orthorhombic I2Yb [No. 58]; SOGGA11-X; volume of the conventional unit cell 249.4 Å³; number of atoms in the cell 6; volume per atom 41.57 Å³
monoclinic Al2Cu2S3Se [No. 5]; PET-OMAD-S (machine-learned potential); unit cell volume 300.7 Å³; number of atoms in the cell 16; volume per atom 18.79 Å³
monoclinic Br3Y [No. 12]; r2SCAN+D4; unit-cell volume 567.8 Å³; number of formula units Z 4
InAl5N6 [Cm]; r²SCAN; unit-cell volume 268.5 Å³; number of atoms in the cell 24
monoclinic Ag2NiPd2 [No. 10]; r²SCAN (remark: doubtful); unit cell volume 151.1 Å³; number of atoms in the cell 10
tetragonal AuCl2Cs3 [No. 139]; GGA-PBEsol; unit cell volume 504.2 Å³; number of atoms in the cell 12
trigonal CdMg2O3 [No. 164]; SevenNet-l3i5 (machine-learned potential); volume of the unit cell 65.62 Å³; number of formula units Z 1
NaCaP [P-62m]; r²SCAN; volume of the conventional unit cell (Z = 3) 203.6 Å³; volume per atom 22.62 Å³
Hg7In2Te10 [P-4m2]; GGA-PBE; cell volume 717.2 Å³; number of atoms in the cell 19
orthorhombic Hf4O15Pb5Zr [No. 35]; MACE-MPA-0 (machine-learned potential); unit cell volume 735.1 Å³; number of formula units Z 2
monoclinic InIrO6Sr2 [No. 12]; GGA-PBEsol; cell volume 261.4 Å³; number of atoms in the cell 20
diamond-cubic Ge [Fd-3m]; GGA-PBE; unit cell volume 191.8 Å³; number of atoms in the cell 8
2H-BaCoO3; r2SCAN+U; unit cell volume (Z = 2) 132.4 Å³; volume per atom 13.24 Å³
trigonal Cd2SeTe [No. 156]; rev-vdW-DF2; volume of the conventional unit cell (4 atoms) 128.3 Å³
orthorhombic NbPt2Rh2VZn2 [No. 21]; HSE; volume of the unit cell (Z = 2) 230.2 Å³; volume per atom 14.39 Å³
trigonal Cd4S3Se [No. 156]; PET-OMat-S+D3(BJ) (machine-learned potential); unit cell volume 208.5 Å³; number of atoms in the cell 8